DFT results

Formula & Symmetry & System & Method & Remark & Result \\
\hline
Nb4GaC2S & P-6m2 & - & r²SCAN & - & interband ε2 at 3 eV 14; interband ε2 at 5 eV 9.7 \\
YbNiO₃ & P2₁/c & - & r2SCAN+U & - & C11 294 GPa; C12 155 GPa; C13 126 GPa; C22 304 GPa; C23 145 GPa; C33 308 GPa \\
Cd3InAlO6 & R3m & temperature: 300 & HSE & - & BTE-predicted c-direction phonon thermal conductivity κph at room temperature in HSE06 3.34 W/(m K) \\
Ba2HfO4 & I4/mmm & - & r²SCAN & - & formation enthalpy -3.42 eV atom⁻¹ \\
BaCu(TeO₃)₂ & C2/c & - & r²SCAN & - & C11 51.4 GPa; C12 17.9 GPa; C13 38.7 GPa; C22 71.8 GPa; C23 46.7 GPa; C33 82.6 GPa \\
ScAlCO & P6₃mc & Va_Al center, at the defect's most favorable μ limit & r2SCAN with HSE06 band edges & further charges may be stable & formation energy (EF = Eg/2) 5.14 eV \\
gallium arsenide (GaAs) & - & Fᵢ center & r2SCAN with HSE06 band edges & further charges may be stable & (+/−) thermodynamic transition level above the valence band edge 0.06 eV; (+/−) thermodynamic transition level below the conduction band edge 1.29 eV \\
Ba₃STe₂ & P-3m1 & - & ωB97X & - & computed bandgap energy 6.64 eV \\
titanium (Ti) & R-3m & - & LAK & - & density of electronic states g(E) within roughly 0.2 eV on either side of the Fermi level 0.999 states/eV per atom; mean carrier speed at the Fermi energy 3.060 10⁵ m/s \\
TeSe2 & R-3m & - & r2SCAN+rVV10 & - & ΔE(VB1–VB2) 1.11 eV \\
SrAu6In2Al2 & C2/m & - & r²SCAN & - & ε1 at 633 nm -15; imaginary dielectric function ε2(633 nm) 20 \\
Tb₂Ir₂Ge & C2/c & - & r²SCAN & - & cell volume per atom 20.1 Å³ per atom \\